First-principles data

HSE06 run on TlCdCo2Br8 [P-1] finished: maximum absolute local magnetic moment on Co (atomic-sphere integration) = 2.64 μB, maximum absolute local magnetic moment on Br (atomic-sphere integration) = 0.29 μB
HSE06 run on rhombohedral SrNi2(AsO4)2 [#148] finished: maximum absolute local magnetic moment on Ni (atomic-sphere integration) = 1.72 μB
HSE06 run on 6H-Ba3CaIr2O9 [#15] finished: maximum absolute local magnetic moment on Ir (atomic-sphere integration) = 0.55 μB, maximum absolute local magnetic moment on O (atomic-sphere integration) = 0.12 μB
HSE06 run on monoclinic C16H6Cu2N16 [#14] finished: maximum absolute local magnetic moment on Cu (atomic-sphere integration) = 0.75 μB
HSE06 run on Rb2ClF6 [I4/mmm] finished: maximum absolute local magnetic moment on F (atomic-sphere integration) = 0.30 μB, maximum absolute local magnetic moment on Cl (atomic-sphere integration) = 0.24 μB
HSE06 run on monoclinic KNaAgF6 [#5] finished: maximum absolute local magnetic moment on Ag (atomic-sphere integration) = 0.38 μB, maximum absolute local magnetic moment on F (atomic-sphere integration) = 0.24 μB
HSE06 run on trigonal TlYVCl6 [#163] finished: maximum absolute local magnetic moment on V (atomic-sphere integration) = 2.51 μB
HSE06 run on monoclinic Mn2VO4 [#8] finished: maximum absolute local magnetic moment on Mn (atomic-sphere integration) = 4.16 μB, maximum absolute local magnetic moment on V (atomic-sphere integration) = 1.48 μB, maximum absolute local magnetic moment on O (atomic-sphere integration) = 0.20 μB
HSE06 run on orthorhombic CsReBr4 [#61] finished: maximum absolute local magnetic moment on Re (atomic-sphere integration) = 0.78 μB
HSE06 run on SrCrO(AsO4) [C2/c] finished: maximum absolute local magnetic moment on Cr (atomic-sphere integration) = 2.32 μB
HSE06 run on rhombohedral FeF3 [#148] finished: maximum absolute local magnetic moment on Fe (atomic-sphere integration) = 4.12 μB [experimental value: FeF3 (pyrochlore, Fd-3m): ordered moment = 3.32 μB (for Fe, neutron diffraction)]
HSE06 run on CaLaMo2O8 [I-4] finished: maximum absolute local magnetic moment on Mo (atomic-sphere integration) = 0.45 μB
HSE06 run on monoclinic C4H12CuN10O2 [#14] finished: maximum absolute local magnetic moment on Cu (atomic-sphere integration) = 0.73 μB
HSE06 run on tetragonal MnFeCrO4 [#91] finished: maximum absolute local magnetic moment on Fe (atomic-sphere integration) = 4.02 μB, maximum absolute local magnetic moment on Mn (atomic-sphere integration) = 4.02 μB, maximum absolute local magnetic moment on Cr (atomic-sphere integration) = 2.52 μB, maximum absolute local magnetic moment on O (atomic-sphere integration) = 0.16 μB
HSE06 run on Ca3Fe2O7 [Cmc21] finished: maximum absolute local magnetic moment on Fe (atomic-sphere integration) = 3.49 μB
HSE06 run on BaOsO3 [Pm-3m] finished: maximum absolute local magnetic moment on Os (atomic-sphere integration) = 0.94 μB, maximum absolute local magnetic moment on O (atomic-sphere integration) = 0.25 μB